Calculated properties

Q: What does r2SCAN+rVV10 with HSE06 band edges give for Fm-3m Pt(110) on Cc Cu2SnS3(010) (remark: this method failed a lab check: a barrier's change between two metals on one substrate)?
A: The φBn is -0.120 eV and the φBp is 0.722 eV.

Task: estimate the r2SCAN with HSE06 band edges result for PtCoO2 on ZnSe(001) (remark: this method failed its lab check).
Answer: φBn 1.75 eV and φBp 0.54 eV

Q: What does r2SCAN+rVV10 with HSE06 band edges give for the LaS (100) (Fm-3m)/ZnGa2O4 (100) (Fd-3m) interface (remark: this method failed a lab check: a barrier's change between two metals on one substrate)?
A: The φBn is 0.30 eV and the φBp is 4.11 eV.

Q: What does r2SCAN+rVV10 with HSE06 band edges give for the Zr (10-11) (P63/mmc)/CaS (100) (Fm-3m) interface, coincidence cell 2 (remark: this method failed a lab check: a barrier's change between two metals on one substrate)?
A: The φBn is 0.621 eV and the φBp is 2.77 eV.